Computed values

half-Heusler MgAuSn (space group F4̄3m, cubic) by r2SCAN => absorption cross section per unit volume of a small sphere in water from 400 to 700 nm 21 μm²/μm³, absorption cross section per unit volume of a small sphere in water from 700 to 1350 nm 4.6 μm²/μm³